Computed values

formula, symmetry, method, remark, result
MgSiB, #160, r2SCAN meta-GGA, -, absorption of a small sphere in water (400 to 700 nm) 16 μm²/μm³; absorption of a small sphere in water (700 to 1350 nm) 15 μm²/μm³
lanthanum cobalt nickel arsenide LaCoNiAs2, #129, r2SCAN meta-GGA, -, mean interband ε2 from 800 to 2500 nm 28
Pm-3m YPt3(100) on C2/m Al2O3(100), -, r2SCAN+rVV10, this method failed a lab check: work of separation, work of separation 1.07 J/m²
PdRh2Te4, C2/m, r2SCAN meta-GGA, -, field gradient Vzz (Pd) -4.98 ×10²¹ V/m²; field gradient's asymmetry (Pd) 0.26; quadrupole coupling size (Pd) 79.4 MHz; highest NQR line (Pd) 23.5 MHz; field gradient Vzz (Rh) 1.65 ×10²¹ V/m²; field gradient's asymmetry (Rh) 0.35